DFT results

Calculations on tetragonal BiFeO4 in I41md, #109 with HSE06 hybrid DFT yield a high-frequency relative permittivity of 5.91, a real part of the refractive index of 2.43, a linear birefringence of 0.147, a sub-bandgap reflectance of 0.174 and a high-frequency polarizability α_∞ of 10.8 Å³ per formula unit.
With r2SCAN and HSE06, we obtain for orthorhombic Sr2MnMoN4 in Pmmn, #59 a high-frequency relative permittivity of 6.13, an ionic part of the relative permittivity of 10.3, a real part of the refractive index of 2.48, a linear birefringence of 0.245, a sub-bandgap reflectance of 0.180 and a high-frequency polarizability α_∞ of 19.1 Å³ per formula unit.
With r2SCAN meta-GGA, we obtain for monoclinic Sr2BiScO6 in P21/c, #14 a high-frequency relative permittivity of 4.42, a min ω_opt(Γ) of 87 cm^-1 and a highest Γ-point phonon frequency including LO–TO splitting of 695 cm^-1.
Calculations on AuAsTe in Pca21 with r2SCAN and r2SCAN+rVV10 yield a high-frequency relative permittivity of 19.2, an ionic part of the relative permittivity of 1.03, a real part of the refractive index of 4.38, a linear birefringence of 1.493, a sub-bandgap reflectance of 0.395 and a high-frequency polarizability α_∞ of 16.0 Å³ per formula unit.